As2SO2 (P1), P1 ordered phase, 56% dissimilar pairs | r2SCAN+D3(BJ) | energy relative to the C2 order: -20.19 meV/atom